Simulation summary

Co2Fe3Lu [P6/mmm] by r²SCAN → volume of the conventional unit cell (Z = 3) 252.0 Å³, volume per atom 14.00 Å³
Mg4Cd6Se3STe6 [C2] by SevenNet-0 (machine-learned potential) → volume of the conventional unit cell 1298 Å³, number of atoms in the cell 40
simple cubic Sb by SCAN → volume of the conventional unit cell 29.10 Å³, number of atoms in the cell 1
Eu2H3F [P-3m1] by r²SCAN → volume of the conventional unit cell 76.24 Å³, number of atoms in the cell 6
Co5S8 [F-43m] by r²SCAN → volume of the conventional unit cell 821.6 Å³, number of formula units Z 4
TiCuGa2 [P4/mmm] by GGA-PBEsol → volume of the conventional unit cell 56.11 Å³, number of atoms in the cell 4, volume per atom 14.03 Å³
CdBe2Se2Te [Cmc21] by r²SCAN → volume of the conventional unit cell 530.6 Å³, number of atoms in the cell 24
GaNiSr2 [R3m] by r2SCAN+rVV10 → volume of the conventional unit cell (hexagonal axes, Z = 3) 376.3 Å³
Hf3Sr4O10 [I4/mmm] by r²SCAN → volume of the conventional unit cell (34 atoms) 492.4 Å³
Cu2KSbSe4 [I-42m] by r²SCAN → volume of the conventional unit cell 422.0 Å³, number of formula units Z 2
Al5Ni2Co2Ru [Amm2] by GGA-PBEsol → volume of the conventional unit cell (Z = 2) 237.6 Å³
In3AlBa [I4mm] by r2SCAN+rVV10 → volume of the conventional unit cell 278.3 Å³, number of formula units Z 2
ZnCd2Te3 [I-4m2] by GGA-PBE → volume of the conventional unit cell (Z = 2) 407.1 Å³
GaInCu2O4 [R-3m] by GGA-PBEsol → volume of the conventional unit cell (hexagonal axes) 588.1 Å³, number of atoms in the cell 48
C12H32Cl2CuN4O8 [P-1] by r2SCAN+rVV10 → volume of the conventional unit cell 499.7 Å³, number of atoms in the cell 59
Ni3CuHf4Ge8 [I-42m] by r²SCAN → volume of the conventional unit cell (Z = 2) 505.8 Å³
CaNiO3 [Pnma] by r²SCAN → volume of the conventional unit cell 201.0 Å³, number of atoms in the cell 20
Hf2PtGe2 [C2/m] by r²SCAN → volume of the conventional unit cell (Z = 4) 354.0 Å³
Li2PdAu [Fm-3m] by r2SCAN+rVV10 → volume of the conventional unit cell 214.5 Å³, number of formula units Z 4
Co4Si5 [I4/mmm] by GGA-PBEsol → volume of the conventional unit cell (Z = 2) 198.0 Å³
Ca18Ga18TeSe17S27 [P3m1] by vdW-DF-cx → volume of the conventional unit cell 1951 Å³, number of atoms in the cell 81
InSBr [P21/m] by r2SCAN+rVV10 → volume of the conventional unit cell (Z = 2) 157.9 Å³
BaAlSi [Pnma] by r²SCAN → volume of the conventional unit cell (Z = 4) 331.9 Å³, volume per atom 27.66 Å³
AlB5N5As [P1] by SevenNet-0+D3(BJ) (machine-learned potential) → volume of the conventional unit cell 144.4 Å³, number of formula units Z 1, volume per atom 12.04 Å³
PdPt2PTe [P21/m] by rMS-RPBEl → volume of the conventional unit cell 179.7 Å³, number of formula units Z 2, volume per atom 17.97 Å³
NbBa2ScO6 [P4/mmm] by PET-MAD-S 1.6 (machine-learned potential) → volume of the conventional unit cell 140.2 Å³, number of formula units Z 1
NiZnSb2F16 [P-1] by r2SCAN+rVV10 → volume of the conventional unit cell 263.2 Å³, number of atoms in the cell 20
GaTa2C [R3m] by r²SCAN → volume of the conventional unit cell (hexagonal axes, Z = 3) 169.7 Å³
AlAuSeTe [R3m] by BLYP → volume of the conventional unit cell (hexagonal axes, Z = 3) 387.9 Å³, volume per atom 32.32 Å³
CoPt [Pm-3m] by revTPSS → volume of the conventional unit cell (2 atoms) 26.40 Å³
CoNi3Mn4 [Im-3m] by GGA-PBEsol → volume of the conventional unit cell (Z = 2) 187.7 Å³
HfPbF6 [Fm-3m] by HSE → volume of the conventional unit cell (Z = 4) 717.8 Å³